Simulation summary

Q: What does r2SCAN+U+rVV10 give for Cs2HgMnCl6 (Fm-3m)?
A: The electron effective mass is 0.32 m0.